Simulation summary

## orthorhombic MgZn4O5 in #36
DFT (r2SCAN) results
r2SCAN-calculated ε_inf: 3.89